Calculated properties

| Crystal | Space group | Functional | Remark | Result |
|---|---|---|---|---|
| MnPt3 | P4/mmm | v2-sregTM | - | total magnetic moment 0.00 μB/formula unit |
| orthorhombic magnesium tungsten nitride (Mg<sub>3</sub>WN<sub>4</sub>) | Cmcm, orthorhombic | r²SCAN | - | total spin moment 0.00 μB per formula unit |
| tetragonal lanthanum bismuth telluride (La<sub>4</sub>Bi<sub>2</sub>Te) | I-42d, tetragonal | r2SCAN+rVV10 | - | total spin moment 0.00 μB per formula unit |
| MnS2 | Fd-3m | r2SCAN+rVV10 | the magnetic order is undecided | magnetic moment 3.0 μB per formula unit |
| tetragonal FePt<sub>3</sub> intermetallic | P4/mmm, tetragonal | r²SCAN | - | total magnetic moment 0.00 μB per formula unit |
| As2Cl5 | P-1 | rev-vdW-DF2 | - | total magnetic moment per formula unit 0.00 μB |
| cubic CdRe<sub>2</sub>O<sub>8</sub> (cadmium perrhenate) | Pa-3, cubic | HSE | - | net magnetisation per formula unit 0.00 Bohr magnetons |
| W5AuBi | P2/m | r²SCAN | - | magnetic moment 0.00 μB per formula unit |
| rhombohedral cobalt nickel tungsten oxide (CoNi<sub>2</sub>WO<sub>6</sub>) | R3, rhombohedral | LAK | - | net moment per formula unit 3.0 μB |
| tetragonal Ce<sub>2</sub>AsO<sub>2</sub> | I4/mmm, tetragonal | revPBE | other calculations of this phase find no net moment | net magnetic moment 0.99 μB/formula unit |
| Li2ZnMo2N4 | P-3m1 | r²SCAN | - | magnetic moment per formula unit 0.00 μB |
| AgCuHgGeS4 | I-4 | r²SCAN | - | total magnetic moment 0.00 μB per formula unit |
| monoclinic cesium iron ruthenium oxide (Cs<sub>4</sub>FeRuO<sub>6</sub>) | P2/c, monoclinic | r2SCAN+U | the magnetic order is undecided | magnetic moment 0.00 μB per formula unit |
| orthorhombic AmICl | Pnma, orthorhombic | r2SCAN+rVV10 | - | net magnetic moment 7.00 μB per formula unit |
| triclinic copper vanadium sulfide (Cu<sub>3</sub>VS<sub>3</sub>) | P1, triclinic | r2SCAN+rVV10 | the magnetic order is undecided | total magnetic moment per formula unit 0.99 μB |
| AgTaF6 | R-3 | r2SCAN+rVV10 | - | net magnetic moment 0.00 μB per formula unit |
| IrCu3H6 | P6322 | r²SCAN | - | total spin moment 0.00 μB/formula unit |
| rhombohedral CoPdNi<sub>2</sub> intermetallic | R3m, rhombohedral | rMS-RPBEl | - | net moment 3.62 μB/formula unit |
| monoclinic Y<sub>2</sub>MoCrSi<sub>2</sub>C | Cm, monoclinic | r²SCAN | - | total spin moment per formula unit 0.00 μB |
| tetragonal CaNi<sub>4</sub>Ga<sub>2</sub> intermetallic | P4<sub>2</sub>/mnm, tetragonal | r²SCAN | - | magnetic moment 0.00 μB per formula unit |
| orthorhombic TiCu<sub>2</sub> intermetallic | Cmcm, orthorhombic | HSEsol | other calculations of this phase find no net moment | total magnetic moment per formula unit 1.36 μB |
| monoclinic Ba<sub>2</sub>P<sub>7</sub>Cl | P2<sub>1</sub>/m, monoclinic | r²SCAN | - | magnetic moment 0.00 μB/formula unit |
| MnP-type cobalt arsenide | - | DFT-LDA | - | total magnetic moment 0.00 μB per formula unit |
| PdSnF6 | P-31c | r²SCAN | - | total magnetic moment 0.00 μB/formula unit |
| orthorhombic HgGaAlSiAs<sub>4</sub> | P222, orthorhombic | HSE | - | magnetic moment 0.00 μB/formula unit |
| cubic perovskite BaMoO<sub>3</sub> | - | r²SCAN | - | total magnetic moment 0.00 μB/formula unit |
| tetragonal potassium sodium magnesium fluoride (KNa<sub>2</sub>Mg<sub>2</sub>F<sub>7</sub>) | I4/mmm, tetragonal | r2SCAN+rVV10 | - | total magnetic moment per formula unit 0.00 μB |
| orthorhombic Mn<sub>6</sub>O<sub>11</sub>F | Amm2, orthorhombic | r2SCAN+U | - | net magnetisation per formula unit 0.00 Bohr magnetons |
| FePtSb | F-43m | GGA-PBE | - | total magnetic moment 0.00 μB/formula unit |
| tetragonal strontium nickel cobalt oxide (Sr<sub>2</sub>NiCoO<sub>6</sub>) | P4/mmm, tetragonal | WC | another spin order may be lower | net magnetic moment 3.71 μB/formula unit |
| trigonal CrZr<sub>2</sub>AsSe<sub>4</sub> | P3m1, trigonal | r2SCAN+rVV10 | the magnetic order is undecided | total magnetic moment 2.91 μB per formula unit |
| Ti2NbVO8 | Imm2 | r²SCAN | another spin order may be lower | net moment per formula unit 2.00 μB |